{"compound": "C₇H₉Cl₂GaN", "space_group": "C2/m", "method": "r2SCAN+rVV10", "n-type DOS effective mass [m0]": 10, "conduction-band effective DOS at 300 K [per cm³]": 8e+20, "energy offset of the second conduction band from the first [eV]": 0.00, "effective mass of holes [m0]": 4.3, "m_dh* [m0]": 6.7, "effective density of states for holes at T = 300 K [per cm³]": 4.4e+20}
{"compound": "Rb3Y3PuS8", "space_group": "R-3m", "method": "r2SCAN+rVV10", "n-type DOS effective mass [m0]": 6.6, "conduction-band effective DOS at 300 K [per cm³]": 4.2e+20, "separation between the lowest conduction band and the next one of the same spin [eV]": 0.09, "energy distance to the bottom of the conduction band of opposite spin [eV]": 1.15, "effective mass of holes [m0]": 2.1, "m_dh* [m0]": 2.1}
{"compound": "Mg₂LiRb₃Cl₈", "space_group": "P-3m1", "method": "r2SCAN+rVV10", "n-type DOS effective mass [m0]": 0.44, "conduction-band effective DOS at 300 K [per cm³]": 7.3e+18, "energy offset of the second conduction band from the first [eV]": 1.71, "effective mass of holes [m0]": 3.0, "m_dh* [m0]": 5.8, "effective density of states for holes at T = 300 K [per cm³]": 3.5e+20}
{"compound": "AcDy₂Na₃Te₆", "space_group": "C2/m", "method": "r2SCAN+rVV10", "n-type DOS effective mass [m0]": 1.0, "conduction-band effective DOS at 300 K [per cm³]": 2.5e+19, "energy offset of the second conduction band from the first [eV]": 0.32, "effective mass of holes [m0]": 0.78, "m_dh* [m0]": 1.3, "effective density of states for holes at T = 300 K [per cm³]": 3.6e+19}
{"compound": "NpSr₂NaO₆", "space_group": "P2₁/c", "method": "r²SCAN", "n-type DOS effective mass [m0]": 46, "conduction-band effective DOS at 300 K [per cm³]": 7.9e+21, "energy offset of the second conduction band from the first [eV]": 0.00, "effective mass of holes [m0]": 5.7, "m_dh* [m0]": 9.9, "effective density of states for holes at T = 300 K [per cm³]": 7.8e+20}
{"compound": "CuTl₂AsO₄", "space_group": "P2₁/c", "method": "r²SCAN", "n-type DOS effective mass [m0]": 1.9, "conduction-band effective DOS at 300 K [per cm³]": 6.4e+19, "energy offset of the second conduction band from the first [eV]": 0.00, "effective mass of holes [m0]": 7.4, "m_dh* [m0]": 9.2, "effective density of states for holes at T = 300 K [per cm³]": 7e+20}
{"compound": "Sm₂SiAt₂", "space_group": "R-3m", "method": "r2SCAN+rVV10", "n-type DOS effective mass [m0]": 1.5, "conduction-band effective DOS at 300 K [per cm³]": 4.6e+19, "energy offset of the second conduction band from the first [eV]": 2.58, "effective mass of holes [m0]": 0.72, "m_dh* [m0]": 1.4, "effective density of states for holes at T = 300 K [per cm³]": 4.3e+19}
{"compound": "BaGdNiFeO5", "space_group": "P4mm", "method": "r2SCAN+U", "n-type DOS effective mass [m0]": 1.0, "conduction-band effective DOS at 300 K [per cm³]": 2.7e+19, "separation between the lowest conduction band and the next one of the same spin [eV]": 0.46, "effective mass of holes [m0]": 1.1, "m_dh* [m0]": 2.8, "effective density of states for holes at T = 300 K [per cm³]": 1.2e+20}
{"compound": "inverse trirutile WCr₂O₆", "space_group": "P4₂/mnm", "method": "r2SCAN+U", "n-type DOS effective mass [m0]": 1.2, "conduction-band effective DOS at 300 K [per cm³]": 3.1e+19, "separation between the lowest conduction band and the next one of the same spin [eV]": 0.41, "effective mass of holes [m0]": 6.3, "m_dh* [m0]": 14, "effective density of states for holes at T = 300 K [per cm³]": 1.3e+21}
{"compound": "lead bromapatite (Pb₅P₃O₁₂Br)", "method": "r²SCAN", "n-type DOS effective mass [m0]": 0.98, "conduction-band effective DOS at 300 K [per cm³]": 2.4e+19, "energy offset of the second conduction band from the first [eV]": 0.00, "effective mass of holes [m0]": 1.8, "m_dh* [m0]": 2.6, "effective density of states for holes at T = 300 K [per cm³]": 1.1e+20}
{"compound": "In₃FrCl₈", "space_group": "P-3m1", "method": "r2SCAN+rVV10", "n-type DOS effective mass [m0]": 0.53, "conduction-band effective DOS at 300 K [per cm³]": 9.8e+18, "energy offset of the second conduction band from the first [eV]": 1.11, "effective mass of holes [m0]": 5.7, "m_dh* [m0]": 7.2, "effective density of states for holes at T = 300 K [per cm³]": 4.8e+20}
{"compound": "C₁₀H₈N₂", "space_group": "P2₁/c", "method": "r2SCAN+rVV10", "n-type DOS effective mass [m0]": 4.6, "conduction-band effective DOS at 300 K [per cm³]": 2.5e+20, "energy offset of the second conduction band from the first [eV]": 0.00, "effective mass of holes [m0]": 4.6, "m_dh* [m0]": 5.3, "effective density of states for holes at T = 300 K [per cm³]": 3.1e+20}
{"compound": "Li3CrO4", "space_group": "Pc", "method": "r2SCAN+U", "n-type DOS effective mass [m0]": 6.6, "conduction-band effective DOS at 300 K [per cm³]": 4.3e+20, "separation between the lowest conduction band and the next one of the same spin [eV]": 0.02, "energy distance to the bottom of the conduction band of opposite spin [eV]": 0.90, "effective mass of holes [m0]": 14, "m_dh* [m0]": 7.2}
{"compound": "ZnAlF₅·2H₂O", "space_group": "Imma", "method": "r²SCAN", "n-type DOS effective mass [m0]": 0.54, "conduction-band effective DOS at 300 K [per cm³]": 9.8e+18, "energy offset of the second conduction band from the first [eV]": 2.96, "effective mass of holes [m0]": 5.4, "m_dh* [m0]": 11, "effective density of states for holes at T = 300 K [per cm³]": 9.5e+20}
{"compound": "C₁₀H₂₀Cl₂N₄Pd", "space_group": "P2₁/c", "method": "r2SCAN+rVV10", "n-type DOS effective mass [m0]": 20, "conduction-band effective DOS at 300 K [per cm³]": 2.3e+21, "energy offset of the second conduction band from the first [eV]": 0.00, "effective mass of holes [m0]": 5.3, "m_dh* [m0]": 4.3, "effective density of states for holes at T = 300 K [per cm³]": 2.2e+20}
{"compound": "chalcopyrite ZnSnN2", "space_group": "I-42d", "method": "r²SCAN", "n-type DOS effective mass [m0]": 0.057, "conduction-band effective DOS at 300 K [per cm³]": 3.5e+17, "energy offset of the second conduction band from the first [eV]": 2.76, "effective mass of holes [m0]": 0.99, "m_dh* [m0]": 2.6, "effective density of states for holes at T = 300 K [per cm³]": 1.1e+20}
{"compound": "Ga₁₂BaO₁₉", "space_group": "P6₃mc", "method": "r²SCAN", "n-type DOS effective mass [m0]": 0.28, "conduction-band effective DOS at 300 K [per cm³]": 3.7e+18, "energy offset of the second conduction band from the first [eV]": 0.31, "effective mass of holes [m0]": 4.3, "m_dh* [m0]": 11, "effective density of states for holes at T = 300 K [per cm³]": 9.1e+20}
{"compound": "U₂CeO₇", "space_group": "C2/m", "method": "r2SCAN+U", "n-type DOS effective mass [m0]": 16, "conduction-band effective DOS at 300 K [per cm³]": 1.5e+21, "separation between the lowest conduction band and the next one of the same spin [eV]": 0.00, "effective mass of holes [m0]": 5.3, "m_dh* [m0]": 6.8, "effective density of states for holes at T = 300 K [per cm³]": 4.5e+20}
{"compound": "Li₂NaAsO₄", "space_group": "Pmn2₁", "method": "r²SCAN", "n-type DOS effective mass [m0]": 0.53, "conduction-band effective DOS at 300 K [per cm³]": 9.6e+18, "energy offset of the second conduction band from the first [eV]": 1.97, "effective mass of holes [m0]": 6.1, "m_dh* [m0]": 5.7, "effective density of states for holes at T = 300 K [per cm³]": 3.4e+20}
{"compound": "Ta₄PbO₁₁", "space_group": "R32", "method": "r²SCAN", "n-type DOS effective mass [m0]": 5.7, "conduction-band effective DOS at 300 K [per cm³]": 3.4e+20, "energy offset of the second conduction band from the first [eV]": 0.04, "effective mass of holes [m0]": 4.8, "m_dh* [m0]": 7.3, "effective density of states for holes at T = 300 K [per cm³]": 4.9e+20}
{"compound": "FrY(BH4)4", "space_group": "I41/a", "method": "r²SCAN", "n-type DOS effective mass [m0]": 4.9, "conduction-band effective DOS at 300 K [per cm³]": 2.7e+20, "energy offset of the second conduction band from the first [eV]": 0.00, "effective mass of holes [m0]": 10, "m_dh* [m0]": 12, "effective density of states for holes at T = 300 K [per cm³]": 1.1e+21}
{"compound": "OsCs₂F₆", "space_group": "P-3m1", "method": "r²SCAN", "n-type DOS effective mass [m0]": 24, "conduction-band effective DOS at 300 K [per cm³]": 2.9e+21, "separation between the lowest conduction band and the next one of the same spin [eV]": 0.01, "m_dh* [m0]": 24, "effective density of states for holes at T = 300 K [per cm³]": 2.9e+21, "energy offset ΔE to the next same-spin valence band [eV]": 0.02}
{"compound": "SnCaTl₂O₆", "space_group": "R3", "method": "r²SCAN", "n-type DOS effective mass [m0]": 0.25, "conduction-band effective DOS at 300 K [per cm³]": 3.1e+18, "energy offset of the second conduction band from the first [eV]": 3.13, "effective mass of holes [m0]": 5.9, "m_dh* [m0]": 11, "effective density of states for holes at T = 300 K [per cm³]": 9.2e+20}
{"compound": "ZnGeF₆", "space_group": "R-3", "method": "r²SCAN", "n-type DOS effective mass [m0]": 0.54, "conduction-band effective DOS at 300 K [per cm³]": 9.9e+18, "effective mass of holes [m0]": 7.0, "m_dh* [m0]": 23, "effective density of states for holes at T = 300 K [per cm³]": 2.7e+21, "energy spacing of the two uppermost valence bands [eV]": 0.00}